Computed values

compound & symmetry & case & theory & remark & result \\
\hline
SrZr(BO$_3$)$_2$ & R-3, #148 & absolute temperature 600 K & r²SCAN & - & lattice thermal conductivity (a) 2.8 W/(m K); lattice thermal conductivity (b) 2.8 W/(m K); lattice thermal conductivity (c) 1.8 W/(m K) \\
ordered AlAs$_{0.5}$Sb$_{0.5}$ & P3m1, #156 & +1% (0001) biaxial strain & PBEsol+D3 & - & theoretical smallest direct gap 0.261 eV \\
strontium cobalt tungstate & P-1, #2 & - & r²SCAN+U & - & sizes of spin moments (with spin-orbit coupling, Co) 2.62 μB \\
TlAg2InO4 & P-3m1 & temperature: 300, grain: 50 & Boltzmann equation in r²SCAN & without scattering by electrons & mean lattice thermal conductivity at 300 K by the Boltzmann equation in r2SCAN 9.56 W/(m K); lattice thermal conductivity in its worst direction at 300 K by the Boltzmann equation in r2SCAN 8.46 W/(m K); ratio of the best direction's lattice thermal conductivity to the worst's at 300 K by the Boltzmann equation in r2SCAN 1.39; mean lattice thermal conductivity in r2SCAN at 300 K in grains of 50 nm 4.8 W/(m K) \\
Nb4In2CN & P-3m1 & - & r²SCAN & - & interband ε2 (0.5 eV) 72; interband ε2 (0.75 eV) 41; interband ε2 (1 eV) 29; interband ε2 (1.25 eV) 23; interband ε2 (1.5 eV) 18; interband ε2 (2 eV) 18 \\
AgZn$_2$GaO$_4$ & I-42m, #121 & neutral silver vacancy defect ($\mathrm{Vac_{Ag}}$), supercell of 32 atoms & r²SCAN & - & theoretical widest gap near the Fermi level 1.019 eV; theoretical gap between filled and empty levels 0.000 eV \\
Sc$_{12}$Ga$_2$AlZn & Imm2, #44 & - & PET-OMAD-S (machine-learned potential) & - & volume 20.5 Å³/atom \\
m-GaTe & - & - & HSE06 + SOC & - & undoped Seebeck coefficient (best conducting, 900 K) -512 μV/K; undoped Seebeck coefficient (second, 900 K) 297 μV/K; undoped Seebeck coefficient (third, 900 K) -850 μV/K \\
Ru$_2$ZrGa & Fm-3m, #225 & - & r²SCAN & - & wavelength (dip in reflectance) 460 nm; reflectance (dip in reflectance) 38 % \\
La$_3$AcH$_8$ & Pm-3m, #221 & - & r²SCAN & - & mean Bader basin volume (La) 24.6 Å³; mean Bader basin volume (Ac) 27.9 Å³; mean Bader basin volume (H) 10.8 Å³ \\
Ta$_4$Ir$_5$Bi$_5$ & I-4, #82 & in the Ta$_4$Ir$_5$Sb$_5$ lattice & mBJ & - & theoretical band gap 0.93 eV \\
MgZr5In3 & P63/mcm & - & r²SCAN & - & elastic constant (C11) 180 GPa; elastic constant (C12) 79.3 GPa; elastic constant (C13) 36.7 GPa; elastic constant (C33) 206 GPa; elastic constant (C44) 45.4 GPa \\
(NH4)2TiF5 & Pnma & - & HSE & - & theoretical least direct gap 3.35 eV \\
Pr3OsI3 & P2_1/m, no. 11 & - & HSE & 4f levels left out & theoretical least direct gap 0.45 eV; theoretical band gap with spin-orbit coupling 0.40 eV; theoretical least direct gap with spin-orbit coupling 0.40 eV \\
Nb6O13 & C2/m & - & r²SCAN & - & bulk modulus 176 GPa \\
C5H4O2N2 & P21 & - & r²SCAN+rVV10 & - & theoretical band gap 3.09 eV \\
Ba6Ti5OS15 & C2221 & - & r²SCAN & - & elastic constant (C44) 36.3 GPa; elastic constant (C55) 22.0 GPa; elastic constant (C66) 20.3 GPa \\
Yb$_2$(C$_3$H$_2$O$_6$)$_3$·6H$_2$O & R32, #155 & - & r²SCAN+rVV10 & - & elastic constant (C11) 75.3 GPa; elastic constant (C12) 36.5 GPa; elastic constant (C13) 32.3 GPa; elastic constant (C33) 48.4 GPa; elastic constant (C44) 31.0 GPa; elastic constant (C14) -11.9 GPa \\
Ca(SCN)$_2$ & C2/c, #15 & substitutional phosphorus impurity at the sulfur site ($\mathrm{P_{S}}$) & HSE & - & transition level above valence band (0/-1) 2.22 eV; transition level below conduction band (0/-1) 2.38 eV \\
Ba2Au4In3Ge & P-4m2 & - & r²SCAN & - & resistivity times mean free path along worst axis 57.7 ×10⁻¹⁶ Ω m² \\
anti-CdI2-type Ti$_2$O & - & shear strain of +3% between the [11-20] and [1-100] directions & HSE12s & without LO-TO splitting & highest zone-center phonon frequency 516 cm-1 \\
Ti$_4$Mo$_2$Zn$_3$C$_3$ & C2/c, #15 & - & r²SCAN & - & plasma frequency 1.89 eV; rms Fermi velocity 1.62 ×10⁵ m/s; resistivity times mean free path 24.5 ×10⁻¹⁶ Ω m²; lowest plasma frequency 1.70 eV; highest plasma frequency 2.21 eV; resistivity times mean free path along best axis 18.9 ×10⁻¹⁶ Ω m² \\
Sc$_4$S(0001) & R-3m, #166 & top layer Sc, then Sc and S & r²SCAN & - & surface energy 1.12 J/m2 \\
Zr3Rh & Cmcm & - & r²SCAN & - & mean Bader charge (Zr) 0.72 e; mean Bader charge (Rh) -2.16 e \\